Calculated properties

With r2SCAN, we obtain for CoNiB [Fmmm, orthorhombic] an average Bader volume of Co of 9.4 Å3, an average Bader volume of Ni of 9.5 Å3 and an average Bader volume of B of 6.9 Å3.